DFT (r2SCAN) gives Tl3PO4 (space group P63) (at 300 K) a median speed (heat carriers along the worst direction) of 0.83 km/s.
evGW0 gives TlSe-type TlInSe2 (at the r2SCAN+rVV10 geometry) a calculated band gap of 1.6 eV. As measured, it has a band gap of 1.2 eV (indirect).
r²SCAN+rVV10 predicts that rhombohedral yttrium oxyfluoride (0001) on a tetragonal bismuth oxyselenide (112) substrate, lattice match 2 has a work of separation of 0.387 J/m², a shortest distance across of 2.48 Å and an interface dipole of -0.0294 eV.
r²SCAN+U+rVV10 predicts that NpVI6 (space group P-31m) has a mean electron effective mass of 5.50 m_e.
DFT (r2SCAN) predicts that LiB6O9F (space group Pna21) has a hydrostatic bulk modulus of 30.9 GPa.
HSE06 with spin–orbit coupling predicts that n-type carriers in BaGeOF4 (space group Pbcm) has a highest power factor over relaxation time (300 K) of 3.1 ×10¹⁰ W/(m K² s), a highest power factor over relaxation time (600 K) of 8.6 ×10¹⁰ W/(m K² s) and a highest power factor over relaxation time (900 K) of 15 ×10¹⁰ W/(m K² s).
DFT (r2SCAN) gives wolframite InTaO4 (strained +0.75% in shear between [100] and [010]) an energy relative to the unstrained cell of 0.165 meV/atom and a shear stress of 0.568 GPa.
HISS predicts that Te (space group Pm-3m) has a bulk modulus of 62 GPa. When Te (trigonal, P3121) is measured, the bulk modulus is 22 GPa.
r²SCAN+rVV10 with HSE06 band edges predicts that F_Se in tetradymite-type Sb2Te2Se (space group R-3m) (at the chemical potential limit most favorable to the defect) (remark: further charges may be stable) has a formation energy with Fermi level at valence band top (charge +1) of 0.78 eV, a formation energy with Fermi level at valence band top (charge 0) of 1.13 eV and a formation energy with Fermi level at valence band top (charge -1) of 1.48 eV.
DFT (r2SCAN) gives CuNi3Pd2Te8 (space group R3m) a field gradient Vzz (Cu) of -0.45 ×10²¹ V/m², a field gradient's asymmetry (Cu) of 0.03, a quadrupole coupling size (Cu) of 2.37 MHz, a highest NQR line (Cu) of 1.19 MHz, a field gradient Vzz (Ni) of -1.98 ×10²¹ V/m² and a field gradient's asymmetry (Ni) of 0.24.
PBEsol with spin–orbit coupling predicts that hexagonal TaB2 has a plasma energy (a) of 8.8 eV and a plasma energy (c) of 9.3 eV.
DFT (r2SCAN) gives Gd3TaO7 (space group Cmcm) a Curie Weiss temperature of -14 K.
DFT (r2SCAN) predicts that La3Y13O24 (space group P1) (remark: signs depend on the cell's orientation) has a piezoelectric strain coefficient (d11) of 0.5 pC/N, a piezoelectric strain coefficient (d12) of -0.3 pC/N, a piezoelectric strain coefficient (d13) of 0.0 pC/N, a piezoelectric strain coefficient (d14) of -0.4 pC/N, a piezoelectric strain coefficient (d15) of -0.3 pC/N and a piezoelectric strain coefficient (d16) of 0.3 pC/N.
DFT (r2SCAN) gives Y4Pt4GaSn (space group P4/m) a lattice constant a of 7.684 Å, a lattice constant c of 3.648 Å, a density of 10.21 g/cm³ and a mean distance to the nearest neighbour of 2.861 Å.
r²SCAN+U gives Ti2V4O9 (space group P-3c1) a largest atomic moment of 1.85 μB, a magnetisation of 0.00 T and a lead of parallel spins over the best other order of -83 meV per magnetic atom.
r²SCAN+U gives Sr7Mn7O20 (space group P2/m) an energy above hull of 23 meV/atom and a density of 5.61 g/cm³.